Ag₅Mg in R32, rhombohedral by r²SCAN => E_f -0.08 eV per atom